{"formula": "Na2Sc3Cl8", "sg": "#8", "xc": "r2SCAN meta-GGA", "average partial charge on sodium by Bader partitioning [e]": 0.89, "average partial charge on scandium by Bader partitioning [e]": 1.59, "average partial charge on chlorine by Bader partitioning [e]": -0.82}
{"formula": "Ba2HgS5", "sg": "#62", "xc": "r2SCAN+rVV10", "average partial charge on barium by Bader partitioning [e]": 1.48, "average partial charge on mercury by Bader partitioning [e]": 0.51, "average partial charge on sulfur by Bader partitioning [e]": -0.69}
{"formula": "Ca3Cu2Zn2Si4", "sg": "#71", "xc": "r2SCAN meta-GGA", "average partial charge on calcium by Bader partitioning [e]": 1.40, "average partial charge on copper by Bader partitioning [e]": -0.30, "average partial charge on zinc by Bader partitioning [e]": -0.39, "average partial charge on silicon by Bader partitioning [e]": -0.70}
{"formula": "Ca2Rh3Ir2B4", "sg": "#69", "xc": "r2SCAN meta-GGA", "average partial charge on calcium by Bader partitioning [e]": 1.43, "average partial charge on rhodium by Bader partitioning [e]": -0.40, "average partial charge on iridium by Bader partitioning [e]": -0.83, "average partial charge on boron by Bader partitioning [e]": 0.00}
{"formula": "Rb2NaPuCl6", "sg": "P21/c", "xc": "r2SCAN+U", "average partial charge on rubidium by Bader partitioning [e]": 0.88, "average partial charge on sodium by Bader partitioning [e]": 0.89, "average partial charge on plutonium by Bader partitioning [e]": 2.05, "average partial charge on chlorine by Bader partitioning [e]": -0.78}
{"formula": "Sr2CuRh3O8", "sg": "#8", "xc": "r2SCAN+U", "average partial charge on strontium by Bader partitioning [e]": 1.61, "average partial charge on copper by Bader partitioning [e]": 1.07, "average partial charge on rhodium by Bader partitioning [e]": 1.42, "average partial charge on oxygen by Bader partitioning [e]": -1.07}
{"formula": "Ti2FeIr9", "sg": "#123", "xc": "r2SCAN meta-GGA", "average partial charge on titanium by Bader partitioning [e]": 1.64, "average partial charge on iron by Bader partitioning [e]": 0.91, "average partial charge on iridium by Bader partitioning [e]": -0.47}
{"formula": "AuSbSe", "sg": "Pc", "xc": "r2SCAN+rVV10", "average partial charge on gold by Bader partitioning [e]": -0.28, "average partial charge on antimony by Bader partitioning [e]": 0.69, "average partial charge on selenium by Bader partitioning [e]": -0.41}